DFT results

1. BaCoTaO₅ (#15): r2SCAN+U mean Bader atomic volume of barium 23.2 Å³, mean Bader atomic volume of cobalt 10.2 Å³, mean Bader atomic volume of tantalum 9.0 Å³, mean Bader atomic volume of oxygen 14.6 Å³